Simulation summary

| Formula | Symmetry | Method | Volume of the conventional unit cell (20 atoms) [Å³] | Volume per atom [Å³] |
|---|---|---|---|---|
| orthorhombic Hf3NiN | Cmcm, #63 | r2SCAN | 309.4 | 15.47 |